* CZTS (Cu$_{2}$ZnSnS$_{4}$) in P$\bar{4}$2c: DFT-r2SCAN vibrational entropy (50 K) 31.2 J/(mol K), vibrational entropy (100 K) 87.2 J/(mol K), vibrational entropy (200 K) 184.0 J/(mol K), vibrational entropy (298 K) 253.6 J/(mol K), vibrational entropy (600 K) 386.4 J/(mol K), vibrational entropy (1000 K) 486.4 J/(mol K)
* SrTc2O8 in R-3: DFT-r2SCAN vibrational entropy (50 K) 36 J/(mol K), vibrational entropy (100 K) 97 J/(mol K), vibrational entropy (200 K) 197 J/(mol K), vibrational entropy (298 K) 272 J/(mol K), vibrational entropy (600 K) 430 J/(mol K), vibrational entropy (1000 K) 561 J/(mol K)